We ran PBEsol on HgPb$_{3}$S$_{2}$Te$_{2}$ (Cm, no. 8) and found that its highest zone-centre vibration of the computed cell is 236.3 cm⁻¹.

We ran r²SCAN on CuHg$_{2}$AlSe$_{3}$S (Cm, no. 8) and found that its highest zone-centre vibration of the computed cell is 392.3 cm⁻¹ and its energy of mixing from CuHg2AlS4 and CuHg2AlSe4 in the I-42m structure is 2.408 meV/atom.

When SrVNO$_{2}$ (P4mm, no. 99) is calculated with r²SCAN, the highest zone-centre vibration of the computed cell is 1014 cm⁻¹.

We ran PET-OMat-S (machine-learned potential) on Zr$_{6}$NiGa$_{2}$ (P-62m, no. 189) and found that its highest zone-centre vibration of the computed cell is 212.1 cm⁻¹.